Simulation summary

PbCd₂S₃ (space group Imm2), uniaxially strained by +1.5% along [001] by DFT (r2SCAN) → min. optical phonon freq. at Γ (imag. as negative) 25.83 cm-1, relative permittivity εr (electronic contribution, averaged over directions) 5.824, long-wavelength index of refraction (isotropic average) 2.413